Ta₃CoAl₂C [Fd3̄m, No. 227], (111) slab by DFT-r2SCAN → DFT-r2SCAN adsorption energy of atomic fluorine -2.246 eV